First-principles data

Compound, Symmetry, System, Functional, Atomic volume [Å³ per atom]
AgPS, Pnma, -, r2SCAN+D4, 20.4
ScTa2Ru, Immm, -, r²SCAN, 17.4
SbBiTeSe₂, Cm, -, r2SCAN+D3(BJ), 30.3
TiCrGeC, P6₃/mmc, configurationally random alloy, r²SCAN, 12.5